First-principles data

LaZnNTe (Pna2₁, orthorhombic) by r²SCAN → magnetic moment per formula unit 0.00 μB
KSbO(OH)₄ (P-1, triclinic) by r²SCAN → magnetic moment per formula unit 0.00 μB